Simulation summary

compound & space group & theory & result \\
\hline
CrRh6Ir & P4/mmm & DFT-r2SCAN & states at the Fermi level per eV per atom of its element (Cr 3d) 0.92; states at the Fermi level per eV per atom of its element (Rh 4d) 0.87; states at the Fermi level per eV per atom of its element (Ir 5d) 1.09 \\
CaNi4AsP2 & P4/mmm & DFT-r2SCAN & formation energy -0.66 eV per atom \\